Calculated properties

| Formula | Space group | Functional | Unit-cell volume [Å³] | Number of atoms in the cell |
|---|---|---|---|---|
| Ho2MgTiO6 | P21 | DFT (r2SCAN) | 223.2 | 20 |